DFT results

formula & symmetry & method & result \\
\hline
omega-Ti & - & PBE & volume of the conventional unit cell (3 atoms) 51.44 Å³ \\
NaSiSe2 & P2/m & r2SCAN+rVV10 & volume of the conventional unit cell 200.7 Å³; number of formula units Z 2 \\
KCrO2 & C2/m & PBE & volume of the conventional unit cell 97.99 Å³; number of formula units Z 2; volume per atom 12.25 Å³ \\
AuAg2SbTe4 & I-42m, tetragonal & r2SCAN+SOC & volume of the conventional unit cell 525.1 Å³; number of formula units Z 2 \\
GaYN2 & P-4m2, tetragonal & PBE & volume of the conventional unit cell 59.81 Å³; number of formula units Z 1 \\
Al12O17 & Cmcm, orthorhombic & r2SCAN+rVV10 & volume of the conventional unit cell 1228 Å³; number of atoms in the cell 116; volume per atom 10.59 Å³ \\
Ac2SeTeH2 & P-3m1 & HSE06 & volume of the conventional unit cell 140.7 Å³; number of atoms in the cell 6 \\
ordered Hg0.2Cd0.8Se & I-4, tetragonal & HSE06 & volume of the conventional unit cell (20 atoms) 581.8 Å³ \\
MoLuO4 & P2/c, monoclinic & HSE06 & volume of the conventional unit cell 140.2 Å³; number of formula units Z 2 \\
In2GaBP4 & Pmm2 & r2SCAN+D4 & volume of the conventional unit cell (Z = 1) 161.3 Å³ \\
SnScRbBr6 & P312, trigonal & r²SCAN & volume of the conventional unit cell 346.7 Å³; number of atoms in the cell 9; volume per atom 38.52 Å³ \\
CoMnLa2Si6 & Amm2, orthorhombic & r²SCAN & volume of the conventional unit cell 341.7 Å³; number of atoms in the cell 20 \\
Al4In3MgBa2 & P-4m2, tetragonal & r²SCAN & volume of the conventional unit cell 265.6 Å³; number of atoms in the cell 10 \\
BiCuEu & P63/mmc, hexagonal & SevenNet-0 (machine-learned potential) & volume of the conventional unit cell (6 atoms) 158.8 Å³ \\
SnInSb & P3m1, trigonal & HSE06 & volume of the conventional unit cell (3 atoms) 88.47 Å³ \\
GdBrCl & P63mc & r2SCAN+rVV10 & volume of the conventional unit cell (Z = 2) 167.3 Å³ \\